Compound & Space group & System & Method & Result \\
\hline
CdTe & P6$_4$22 & $\mathrm{I_{Te}}$, Δμ at the growth limit of lowest defect ΔH$_f$ & r2SCAN+rVV10 with HSE06 band edges & formation energy with Fermi level at valence band top (charge +1) -0.48 eV; formation energy with Fermi level at valence band top (charge 0) 0.44 eV \\
NaAlAsH & P63mc & +2% uniaxial strain along [11-20], other dimensions held & PBEsol & calculated band gap 1.75 eV \\
AgBSe$_2$ & Cm & - & HSE06 & calculated least direct gap 1.87 eV; calculated band gap with spin-orbit coupling 1.87 eV \\
Cs7Fe4S8 & Cc & - & r2SCAN+rVV10 & elastic constant (C46) -1.1 GPa \\
CaLa2YSe4 & P2/m & - & r2SCAN+rVV10 & interband ε2 (3 eV) 1.1; interband ε2 (5 eV) 6.9 \\
VBaO$_3$Cl & Pnma & - & r2SCAN & highest polar longitudinal frequency 1013 cm-1 \\
GaInZn$_4$O$_7$ & P6$_3$/mmc & - & HSE06 & electronic permittivity 3.76; refractive index 1.94; birefringence 0.017; reflectance below the gap 0.102; electronic polarisability 17.5 Å³ per formula unit \\
Ag$_2$Na$_3$SbO$_6$ & C2/m & - & r2SCAN shifted to the HSE06 gap & refractive index at long wavelengths 2.37; electronic permittivity 5.61; birefringence at long wavelengths 1.026; birefringence at 589 nm 5.723; onset of direct absorption at 1 per μm 2.08 eV \\